First-principles data

r²SCAN run on orthorhombic In2Co2Zr3 (Cmmm) finished: PDOS(E_F) of zirconium 4d orbitals per eV per atom of Zr = 0.51, PDOS(E_F) of cobalt 3d orbitals per eV per atom of Co = 0.37, PDOS(E_F) of indium 5s orbitals per eV per atom of In = 0.025, PDOS(E_F) of indium 5p orbitals per eV per atom of In = 0.17
r²SCAN run on V4MnRh5 (P4/mmm) finished: PDOS(E_F) of vanadium 3d orbitals per eV per atom of V = 1.20, PDOS(E_F) of manganese 3d orbitals per eV per atom of Mn = 0.30, PDOS(E_F) of rhodium 4d orbitals per eV per atom of Rh = 0.40